r2SCAN, with independent particles gives Bi1 La3 O6 (R3̄) (gap: own, wavelength: 532, height: 106) a highest principal refractive index at 532 nm of 2.29.